Simulation summary

crystal, space group, method, unit cell volume [Å³], number of atoms in the cell
ZrTiPt10P2, I4/mmm, PET-MAD-S 1.6 (machine-learned potential), 435.8, 28